{"compound": "MgHfPtZn", "space_group": "P-42m", "method": "DFT-PBEsol", "ΔEf [eV/atom]": -0.60}
{"compound": "CdMgLi₂N₂", "space_group": "R3m, no. 160", "method": "PET-OMat-S (machine-learned potential)", "ΔEf [eV/atom]": -0.34}
{"compound": "L21 AlTiCu₂", "method": "DFT (r2SCAN)", "ΔEf [eV/atom]": -0.34}
{"compound": "gadolinium zirconate (Gd₂Zr₂O₇)", "space_group": "Amm2, no. 38", "method": "DFT (r2SCAN)", "ΔEf [eV/atom]": -3.74}